Computed values

We ran DFT (r2SCAN) on La2AgAu4Si3 (space group P-4m2) and found that its energy above the convex hull is 48 meV per atom, its E_coh is 4.46 eV atom⁻¹, its electronic DOS g(EF) is 0.47 per eV per atom, its bare linear specific-heat coefficient γb is 11.1 mJ/(mol K²), its density ρ is 10.26 g/cm3 and its energy of formation including the spin-orbit interaction is -0.643 eV atom⁻¹.